First-principles data

orthorhombic LiBa$_3$Mg (Cmcm, No. 63) by GGA-PBEsol → total magnetic moment 0.00 μB per formula unit
monoclinic BaBe(CO$_3$)$_2$ (C2, No. 5) by HSE → total magnetic moment 0.00 μB per formula unit
BaMg2(PO4)2 (P-3) by r²SCAN → total magnetic moment 0.00 μB per formula unit
tetragonal YSc$_3$Ge$_2$ (P4/nmm, No. 129) by r²SCAN → total magnetic moment 1.52 μB per formula unit
orthorhombic WMoTeSe$_3$ (Pmn2$_1$, No. 31) by r2SCAN+rVV10 → total magnetic moment 0.00 μB per formula unit
monoclinic HgZn$_3$O$_4$ (Pm, No. 6) by r²SCAN → total magnetic moment 0.00 μB per formula unit
orthorhombic Y$_2$ScSi$_2$ (Pnma, No. 62) by r²SCAN (remark: the magnetic order is undecided) → total magnetic moment 0.98 μB per formula unit
RbPO3 (R3m) by r²SCAN → total magnetic moment 0.00 μB per formula unit
trigonal SrMgRu$_2$O$_8$ (P$\bar{3}$m1, No. 164) by r²SCAN → total magnetic moment 0.00 μB per formula unit
Y3TiN (Pm-3m) by LDA (remark: another spin order may be lower) → total magnetic moment 1.37 μB per formula unit
orthorhombic CoTaMo$_4$ (Cmmm, No. 65) by PBEsol+SOC (remark: another spin order may be lower) → total magnetic moment 1.91 μB per formula unit
monoclinic SrCr$_4$O$_7$ (C2/c, No. 15) by r²SCAN (remark: another spin order may be lower) → total magnetic moment 12.0 μB per formula unit
rhombohedral Ir$_2$NiAg$_2$ (R$\bar{3}$m, No. 166) by r2SCAN+rVV10 (remark: another spin order may be lower) → total magnetic moment 0.64 μB per formula unit
rhombohedral Nb$_4$W$_2$CoCu (R$\bar{3}$m, No. 166) by HSE (remark: another spin order may be lower) → total magnetic moment 1.54 μB per formula unit
monoclinic TiWO$_4$ (P2$_1$/m, No. 11) by r²SCAN → total magnetic moment 0.00 μB per formula unit
monoclinic Sr$_2$CoSe$_4$ (Pc, No. 7) by r²SCAN → total magnetic moment 0.80 μB per formula unit
Heusler MnPd$_2$In by LAK → total magnetic moment 4.36 μB per formula unit
hexagonal Ba$_4$Nb$_2$O$_9$ (P6$_3$/m, No. 176) by r²SCAN → total magnetic moment 0.00 μB per formula unit
B2 CoZr (Pm$\bar{3}$m, No. 221) by HSE (remark: not the ground state) → total magnetic moment 1.00 μB per formula unit
orthorhombic NaScGeS$_4$ (Pnma, No. 62) by r2SCAN+rVV10 → total magnetic moment 0.00 μB per formula unit
orthorhombic CsKAgSb (Pnma, No. 62) by r2SCAN+rVV10 → total magnetic moment 0.00 μB per formula unit
tetragonal KHg$_2$AlTe$_4$ (I$\bar{4}$2m, No. 121) by r2SCAN+rVV10 → total magnetic moment 0.00 μB per formula unit
tetragonal ScTi$_2$Al$_5$ (P4/mmm, No. 123) by r²SCAN → total magnetic moment 0.00 μB per formula unit
monoclinic MgZn$_2$S$_3$ (Cc, No. 9) by r²SCAN → total magnetic moment 0.00 μB per formula unit